{"compound": "trigonal BaMoSbO6", "space_group": "P312, No. 149", "method": "r2SCAN+U", "average on-site IFC (Ba) [N/m]": 69, "average on-site IFC (Mo) [N/m]": 552, "average on-site IFC (Sb) [N/m]": 577, "average on-site IFC (O) [N/m]": 214}
{"compound": "cubic barium lanthanum gold oxide Ba2LaAuO6", "space_group": "Fm-3m, No. 225", "method": "HSE06+BSE", "remark": "doubtful", "Eb (lowest direct exciton) [eV]": 0.870, "index of refraction n at a wavelength of 589 nm accounting for electron-hole attraction": 2.350}
{"compound": "orthorhombic zirconium tin telluride ZrSnTe4", "space_group": "Cmc2_1, No. 36", "method": "vdW-DF3-opt2", "theoretical Eg [eV]": 0.00}
{"compound": "orthorhombic intermetallic NbInGa", "space_group": "Cmcm, No. 63", "method": "r2SCAN+SOC", "formation enthalpy [eV atom⁻¹]": -0.18}
{"compound": "monoclinic BiSb3STe5", "space_group": "Pm, No. 6", "method": "MACE-MPA-0+D3(BJ) (machine-learned potential)", "remark": "without LO-TO splitting", "highest optical phonon frequency at Γ [cm-1]": 180}
{"compound": "tetragonal copper dialuminide (110) on cubic hafnium oxide (111)", "method": "r2SCAN+rVV10 with HSE06 band edges", "remark": "this method failed a lab check: a barrier's change between two metals on one substrate", "Ec − EF at the interface [eV]": 0.81, "EF − Ev at the interface [eV]": 4.62}
{"compound": "cubic Sr6Sb2ON", "space_group": "Fm-3m, No. 225", "system": "121Sb Mössbauer spectrum", "method": "r2SCAN+rVV10", "δ(Sb) relative to InSb [mm/s]": 1.68, "signed quadrupole coupling constant (QCC) of Sb [mm/s]": 0.00}
{"compound": "tetragonal barium magnesium indium germanide Ba2MgIn3Ge4", "space_group": "P-4m2, No. 115", "method": "r²SCAN", "compression modulus [GPa]": 48}
{"compound": "tetragonal calcium nickel tin germanide Ca2Ni4Sn3Ge", "space_group": "P-4m2, No. 115", "method": "r²SCAN", "Ge quadrupolar coupling constant CQ (absolute value) [MHz]": 33.8, "frequency of the uppermost Ge NQR line [MHz]": 5.63}
{"compound": "tetragonal silver zinc gallium selenide AgZn2GaSe4", "space_group": "I-42m, No. 121", "method": "r²SCAN", "density [g/cc]": 5.45, "ΔE vs. competing phases [meV per atom]": 9, "energy of cohesion [eV atom⁻¹]": 3.03}
{"compound": "rhombohedral intermetallic TaRu3", "space_group": "R-3m, No. 166", "method": "r²SCAN", "compression modulus [GPa]": 297}
{"compound": "tetragonal lanthanum tantalum oxide LaTaO4", "space_group": "I4_1/a, No. 88", "system": "(101) slab, 9.7 Å thick film", "method": "HSEsol", "remark": "doubtful: it includes the strain energy of another functional's geometry", "γ_surf [J/m2]": 1.05}
{"compound": "orthorhombic intermetallic SrPtAuAl5", "space_group": "Imm2, No. 44", "method": "r²SCAN", "elastic constant C11 [GPa]": 160, "elastic constant C12 [GPa]": 62.4, "elastic constant C13 [GPa]": 40.4, "elastic constant C22 [GPa]": 168, "elastic constant C23 [GPa]": 56.3, "elastic constant C33 [GPa]": 164}
{"compound": "hexagonal Zr5Si3C", "space_group": "P6_3/mcm, No. 193", "system": "(21-32) slab", "method": "r²SCAN", "γ_surf [J/m2]": 2.11}
{"compound": "orthorhombic SrLaNaSSe2", "space_group": "Cmcm, No. 63", "method": "HSE", "density [g/cc]": 4.414, "mean NN distance [Å]": 2.785, "a [Å]": 4.394, "b lattice parameter [Å]": 13.84, "lattice constant c [Å]": 10.88, "average distance from the Na site to its 4 nearest neighbors [Å]": 2.667}
{"compound": "monoclinic GeSiON2", "space_group": "P2_1, No. 4", "system": "temperature: 600 K", "method": "r²SCAN", "intragrain lattice thermal conductivity along a for a grain size of 100 nm [W/m·K]": 9.3, "grain-interior phonon thermal conductivity parallel to b at 100 nm grain size [W/m·K]": 10, "phonon thermal conductivity in the c direction inside one 100 nm grain [W/m·K]": 9.4}
{"compound": "rhombohedral lanthanum cobalt silicide La2Co3Si", "space_group": "R-3m, No. 166", "method": "r²SCAN", "average volume per atom [Å3/atom]": 16.6}
{"compound": "monoclinic ZrO2", "space_group": "P2_1/c, No. 14", "system": "O-site C complexed with O-site F", "method": "HSE", "remark": "C_O–F_O(+7) may not be converged", "metastable charge-state transition level (+6/+7) referenced to the VBM [eV]": 2.95, "metastable charge-state transition level (+6/+7) under the CBM [eV]": 2.26}
{"compound": "triclinic ScPS4", "space_group": "P-1, No. 2", "method": "r2SCAN+rVV10", "root-mean-square displacement of Sc along one axis at 0 K [Å]": 0.050, "root-mean-square displacement of P along one axis at 0 K [Å]": 0.048, "root-mean-square displacement of S along one axis at 0 K [Å]": 0.055}
{"compound": "trigonal La6Ge3S14", "space_group": "P3, No. 143", "system": "electrons", "method": "r2SCAN+SOC", "S (600 K, doping 1e+18 cm⁻³) [μV K⁻¹]": -634, "S (600 K, doping 1e+19 cm⁻³) [μV K⁻¹]": -436, "S (600 K, doping 1e+20 cm⁻³) [μV K⁻¹]": -243, "S (600 K, doping 1e+21 cm⁻³) [μV K⁻¹]": -85}
{"compound": "Rb2BaNpO5", "space_group": "Immm", "method": "r2SCAN+U", "total magnetic moment per atom [Bohr magnetons per atom]": 0.00}
{"compound": "rhombohedral Mn3Sb(PO4)6", "space_group": "R3, No. 146", "method": "r2SCAN+U", "ρλ product along the least favorable axis [×10⁻¹⁶ Ω m²]": 246, "degree of transport spin polarisation [%]": 99}
{"compound": "Tc2P3", "space_group": "C2/m", "system": "(100) surface, 10.2 Å film", "method": "r²SCAN", "workfunction [eV]": 5.20}
{"compound": "cubic intermetallic AgInGa", "space_group": "F-43m, No. 216", "method": "r²SCAN", "elastic constant C11 [GPa]": 72.5, "elastic constant C12 [GPa]": 56.1, "elastic constant C44 [GPa]": 17.2}